DFT results

amorphous Sb19As12Te38Se31 | r2SCAN+rVV10 (remark: a learned potential made the glass; this method failed its lab check; its conductivities tend to be low) | Allen-Feldman thermal conductivity (100 K) 0.135 W/(m K) | Allen-Feldman thermal conductivity (150 K) 0.141 W/(m K) | Allen-Feldman thermal conductivity (200 K) 0.143 W/(m K) | Allen-Feldman thermal conductivity (250 K) 0.144 W/(m K) | Allen-Feldman thermal conductivity (400 K) 0.145 W/(m K) | Allen-Feldman thermal conductivity (500 K) 0.145 W/(m K)
Mg-Al-Hf-O glass (cation ratio Mg:Al:Hf = 36:35:29) | r2SCAN+rVV10 (remark: a learned potential made the glass; this method failed its lab check; its conductivities tend to be low) | Allen-Feldman thermal conductivity (600 K) 1.22 W/(m K)
amorphous Al56Si30La14 oxide | r2SCAN+rVV10 (remark: a learned potential made the glass; this method failed its lab check; its conductivities tend to be low) | Allen-Feldman thermal conductivity (600 K) 1.18 W/(m K)
Ti/La-doped Al2O3 glass (14 cation % Ti and 7 cation % La) | r2SCAN+rVV10 (remark: a learned potential made the glass; this method failed its lab check; its conductivities tend to be low) | Allen-Feldman thermal conductivity (100 K) 0.508 W/(m K) | Allen-Feldman thermal conductivity (150 K) 0.802 W/(m K) | Allen-Feldman thermal conductivity (200 K) 1.03 W/(m K) | Allen-Feldman thermal conductivity (250 K) 1.19 W/(m K) | Allen-Feldman thermal conductivity (400 K) 1.47 W/(m K) | Allen-Feldman thermal conductivity (500 K) 1.56 W/(m K)
(Hf0.51Ti0.39Zr0.1)O2 glass | r2SCAN+rVV10 (remark: a learned potential made the glass; this method failed its lab check; its conductivities tend to be low) | Allen-Feldman thermal conductivity (600 K) 1.06 W/(m K)
Ta-Ti-Te-O glass (cation ratio Ta:Ti:Te = 35:7:58) | r2SCAN+rVV10 (remark: a learned potential made the glass; this method failed its lab check; its conductivities tend to be low) | Allen-Feldman thermal conductivity (100 K) 0.301 W/(m K) | Allen-Feldman thermal conductivity (150 K) 0.397 W/(m K) | Allen-Feldman thermal conductivity (200 K) 0.465 W/(m K) | Allen-Feldman thermal conductivity (250 K) 0.515 W/(m K) | Allen-Feldman thermal conductivity (400 K) 0.598 W/(m K) | Allen-Feldman thermal conductivity (500 K) 0.625 W/(m K)
amorphous Si69Ca31 oxynitride with 45% N | r2SCAN+rVV10 (remark: a learned potential made the glass; this method failed its lab check; its conductivities tend to be low) | Allen-Feldman thermal conductivity (100 K) 0.456 W/(m K) | Allen-Feldman thermal conductivity (150 K) 0.658 W/(m K) | Allen-Feldman thermal conductivity (200 K) 0.800 W/(m K) | Allen-Feldman thermal conductivity (250 K) 0.901 W/(m K) | Allen-Feldman thermal conductivity (400 K) 1.08 W/(m K) | Allen-Feldman thermal conductivity (500 K) 1.14 W/(m K)
amorphous Si50La40B10 oxide | r2SCAN+rVV10 (remark: a learned potential made the glass; this method failed its lab check; its conductivities tend to be low) | Allen-Feldman thermal conductivity (100 K) 0.352 W/(m K) | Allen-Feldman thermal conductivity (150 K) 0.456 W/(m K) | Allen-Feldman thermal conductivity (200 K) 0.525 W/(m K) | Allen-Feldman thermal conductivity (250 K) 0.574 W/(m K) | Allen-Feldman thermal conductivity (400 K) 0.660 W/(m K) | Allen-Feldman thermal conductivity (500 K) 0.691 W/(m K)
Ti-Ga-La-Hf-O glass (cation ratio Ti:Ga:La:Hf = 65:13:12:10) | r2SCAN+rVV10 (remark: a learned potential made the glass; this method failed its lab check; its conductivities tend to be low) | Allen-Feldman thermal conductivity (100 K) 0.458 W/(m K) | Allen-Feldman thermal conductivity (150 K) 0.666 W/(m K) | Allen-Feldman thermal conductivity (200 K) 0.819 W/(m K) | Allen-Feldman thermal conductivity (250 K) 0.929 W/(m K) | Allen-Feldman thermal conductivity (400 K) 1.11 W/(m K) | Allen-Feldman thermal conductivity (500 K) 1.16 W/(m K)
amorphous Si89Zr11 oxynitride with 40% N | r2SCAN+rVV10 (remark: a learned potential made the glass; this method failed its lab check; its conductivities tend to be low) | Allen-Feldman thermal conductivity (600 K) 1.22 W/(m K)
Al-Si-Ti-O glass (cation ratio Al:Si:Ti = 60:22:18) | r2SCAN+rVV10 (remark: a learned potential made the glass; this method failed its lab check; its conductivities tend to be low) | Allen-Feldman thermal conductivity (600 K) 1.45 W/(m K)
an amorphous solid of 38.7% Si3N4, 61.3% AlN by moles | r2SCAN+rVV10 (remark: a learned potential made the glass; this method failed its lab check; its conductivities tend to be low) | Allen-Feldman thermal conductivity (100 K) 0.520 W/(m K) | Allen-Feldman thermal conductivity (150 K) 0.855 W/(m K) | Allen-Feldman thermal conductivity (200 K) 1.12 W/(m K) | Allen-Feldman thermal conductivity (250 K) 1.31 W/(m K) | Allen-Feldman thermal conductivity (400 K) 1.65 W/(m K) | Allen-Feldman thermal conductivity (500 K) 1.77 W/(m K)
amorphous Sb35Ge17Se48 | r2SCAN+rVV10 (remark: a learned potential made the glass; this method failed its lab check; its conductivities tend to be low) | Allen-Feldman thermal conductivity (600 K) 0.152 W/(m K)
amorphous 46HfO2-36SiO2-18ZrO2 (mol%) | r2SCAN+rVV10 (remark: a learned potential made the glass; this method failed its lab check; its conductivities tend to be low) | Allen-Feldman thermal conductivity (600 K) 0.819 W/(m K)
germanium-tellurium-selenium glass (31 at.% Ge, 48 at.% Te and 21 at.% Se) | r2SCAN+rVV10 (remark: a learned potential made the glass; this method failed its lab check; its conductivities tend to be low) | Allen-Feldman thermal conductivity (600 K) 0.126 W/(m K)
germanium-tellurium-selenium glass (6 at.% Ge, 59 at.% Te and 35 at.% Se) | r2SCAN+rVV10 (remark: a learned potential made the glass; this method failed its lab check; its conductivities tend to be low) | Allen-Feldman thermal conductivity (600 K) 0.135 W/(m K)
amorphous Si74Al26 oxynitride with 8% N | r2SCAN+rVV10 (remark: a learned potential made the glass; this method failed its lab check; its conductivities tend to be low) | Allen-Feldman thermal conductivity (600 K) 1.13 W/(m K)
amorphous Al48Hf33Ti19 oxide | r2SCAN+rVV10 (remark: a learned potential made the glass; this method failed its lab check; its conductivities tend to be low) | Allen-Feldman thermal conductivity (100 K) 0.387 W/(m K) | Allen-Feldman thermal conductivity (150 K) 0.590 W/(m K) | Allen-Feldman thermal conductivity (200 K) 0.751 W/(m K) | Allen-Feldman thermal conductivity (250 K) 0.872 W/(m K) | Allen-Feldman thermal conductivity (400 K) 1.08 W/(m K) | Allen-Feldman thermal conductivity (500 K) 1.15 W/(m K)
antimony-tellurium-selenium glass (22 at.% Sb, 40 at.% Te and 38 at.% Se) | r2SCAN+rVV10 (remark: a learned potential made the glass; this method failed its lab check; its conductivities tend to be low) | Allen-Feldman thermal conductivity (100 K) 0.146 W/(m K) | Allen-Feldman thermal conductivity (150 K) 0.152 W/(m K) | Allen-Feldman thermal conductivity (200 K) 0.155 W/(m K) | Allen-Feldman thermal conductivity (250 K) 0.156 W/(m K) | Allen-Feldman thermal conductivity (400 K) 0.157 W/(m K) | Allen-Feldman thermal conductivity (500 K) 0.157 W/(m K)
Sn-Zn-Si-O glass (cation ratio Sn:Zn:Si = 66:29:5) | r2SCAN+rVV10 (remark: a learned potential made the glass; this method failed its lab check; its conductivities tend to be low) | Allen-Feldman thermal conductivity (100 K) 0.435 W/(m K) | Allen-Feldman thermal conductivity (150 K) 0.576 W/(m K) | Allen-Feldman thermal conductivity (200 K) 0.672 W/(m K) | Allen-Feldman thermal conductivity (250 K) 0.738 W/(m K) | Allen-Feldman thermal conductivity (400 K) 0.841 W/(m K) | Allen-Feldman thermal conductivity (500 K) 0.873 W/(m K)
Si32.9Al9.3O13.9N43.9 glass | r2SCAN+rVV10 (remark: a learned potential made the glass; this method failed its lab check; its conductivities tend to be low) | Allen-Feldman thermal conductivity (100 K) 0.503 W/(m K) | Allen-Feldman thermal conductivity (150 K) 0.816 W/(m K) | Allen-Feldman thermal conductivity (200 K) 1.06 W/(m K) | Allen-Feldman thermal conductivity (250 K) 1.24 W/(m K) | Allen-Feldman thermal conductivity (400 K) 1.56 W/(m K) | Allen-Feldman thermal conductivity (500 K) 1.66 W/(m K)
germanium-selenium-sulfur glass (43 at.% Ge, 40 at.% Se and 17 at.% S) | r2SCAN+rVV10 (remark: a learned potential made the glass; this method failed its lab check; its conductivities tend to be low) | Allen-Feldman thermal conductivity (600 K) 0.198 W/(m K)
La-Al-Zr-Sc-O glass (cation ratio La:Al:Zr:Sc = 49:23:16:12) | r2SCAN+rVV10 (remark: a learned potential made the glass; this method failed its lab check; its conductivities tend to be low) | Allen-Feldman thermal conductivity (600 K) 0.923 W/(m K)
arsenic-phosphorus-tellurium-selenium glass (18 at.% As, 9 at.% P, 21 at.% Te and 52 at.% Se) | r2SCAN+rVV10 (remark: a learned potential made the glass; this method failed its lab check; its conductivities tend to be low) | Allen-Feldman thermal conductivity (100 K) 0.128 W/(m K) | Allen-Feldman thermal conductivity (150 K) 0.134 W/(m K) | Allen-Feldman thermal conductivity (200 K) 0.136 W/(m K) | Allen-Feldman thermal conductivity (250 K) 0.137 W/(m K) | Allen-Feldman thermal conductivity (400 K) 0.138 W/(m K) | Allen-Feldman thermal conductivity (500 K) 0.138 W/(m K)
amorphous Si80Al20 oxide | r2SCAN+rVV10 (remark: a learned potential made the glass; this method failed its lab check; its conductivities tend to be low) | Allen-Feldman thermal conductivity (600 K) 1.15 W/(m K)
amorphous Al72Si28 oxynitride with 40% N | r2SCAN+rVV10 (remark: a learned potential made the glass; this method failed its lab check; its conductivities tend to be low) | Allen-Feldman thermal conductivity (600 K) 1.76 W/(m K)
Al-Sr-K-O glass (cation ratio Al:Sr:K = 63:21:16) | r2SCAN+rVV10 (remark: a learned potential made the glass; this method failed its lab check; its conductivities tend to be low) | Allen-Feldman thermal conductivity (600 K) 0.932 W/(m K)
SiC19 glass (3.284 g/cc) | r2SCAN+rVV10 (remark: a learned potential made the glass; this method failed its lab check; its conductivities tend to be low) | Allen-Feldman thermal conductivity (600 K) 3.33 W/(m K)
Si33.7La4.1Al2.8O22.6N36.8 glass | r2SCAN+rVV10 (remark: a learned potential made the glass; this method failed its lab check; its conductivities tend to be low) | Allen-Feldman thermal conductivity (600 K) 1.32 W/(m K)
silicon-tellurium-selenium-sulfur glass (18 at.% Si, 15 at.% Te, 39 at.% Se and 28 at.% S) | r2SCAN+rVV10 (remark: a learned potential made the glass; this method failed its lab check; its conductivities tend to be low) | Allen-Feldman thermal conductivity (100 K) 0.121 W/(m K) | Allen-Feldman thermal conductivity (150 K) 0.128 W/(m K) | Allen-Feldman thermal conductivity (200 K) 0.132 W/(m K) | Allen-Feldman thermal conductivity (250 K) 0.134 W/(m K) | Allen-Feldman thermal conductivity (400 K) 0.137 W/(m K) | Allen-Feldman thermal conductivity (500 K) 0.138 W/(m K)
B-Ti-Al-O glass (cation ratio B:Ti:Al = 51:25:24) | r2SCAN+rVV10 (remark: a learned potential made the glass; this method failed its lab check; its conductivities tend to be low) | Allen-Feldman thermal conductivity (100 K) 0.417 W/(m K) | Allen-Feldman thermal conductivity (150 K) 0.580 W/(m K) | Allen-Feldman thermal conductivity (200 K) 0.697 W/(m K) | Allen-Feldman thermal conductivity (250 K) 0.784 W/(m K) | Allen-Feldman thermal conductivity (400 K) 0.941 W/(m K) | Allen-Feldman thermal conductivity (500 K) 0.999 W/(m K)
germanium-selenium-sulfur glass (8 at.% Ge, 61 at.% Se and 31 at.% S) | r2SCAN+rVV10 (remark: a learned potential made the glass; this method failed its lab check; its conductivities tend to be low) | Allen-Feldman thermal conductivity (600 K) 0.130 W/(m K)